Computed values

crystal  symmetry  method  formation energy [eV per atom]
VWSi4  C2/m, monoclinic  r2SCAN meta-GGA  -0.36